DFT results

Calculations on monoclinic SrSi₄N₆ [#8] with r²SCAN yield a magnetic moment per formula unit of 0.00 μB. With r²SCAN, we obtain for hexagonal Ta₄ReN₃ [#187] a magnetic moment per formula unit of 0.00 μB.